Calculated properties

Calculations on MgAuGa (space group #216) with DFT (r2SCAN) yield a formation energy of -0.4 eV/atom.
With AM05, we obtain for Sc3Pt2Au (space group #164) a formation energy of -1.1 eV/atom.
With DFT (r2SCAN), we obtain for Sc2RuCu (space group #225) a formation energy of -0.5 eV/atom.
Calculations on CaCl2 (space group #225) with revTPSS yield a formation energy of -2.4 eV/atom. As measured, CaCl2 (Pnnm) has a formation enthalpy of -190 kcal/mol.
Calculations on ErMgGa3 (space group #119) with DFT (r2SCAN) yield a formation energy of -0.4 eV/atom.
Calculations on Ag2BaSiO4 (space group I-42m) with hybrid DFT (HSE06) yield a formation energy of -1.9 eV/atom.
Calculations on Na2AgI4 (space group #12) with DFT (r2SCAN) yield a formation energy of -0.9 eV/atom.
Calculations on K3AsI (space group #187) (treated as non-magnetic) with r²SCAN+rVV10 yield a formation energy of -0.8 eV/atom.
Calculations on Lu2YFe3Al3 (space group #166) with DFT (r2SCAN) yield a formation energy of -0.3 eV/atom.
With DFT (r2SCAN), we obtain for CsPaB2O6 (space group Pmn21) a formation energy of -3.0 eV/atom.
With r²SCAN+rVV10, we obtain for GaSe (space group C2/m) a formation energy of -0.6 eV/atom. As measured, GaSe (phase not stated) has a formation enthalpy of -38 kcal/mol (298 K).
With DFT (r2SCAN), we obtain for PbTh2O2 (space group #139) a formation energy of -2.7 eV/atom.